First-principles data

NiCo2Au3O6 (C2/m) / r²SCAN (remark: not the ground state; doubtful: the cell and its end members may not have kept one structure) / alloy formation enthalpy from the R-3m parent compounds AuCoO2 and AuNiO2 -5.417 meV atom⁻¹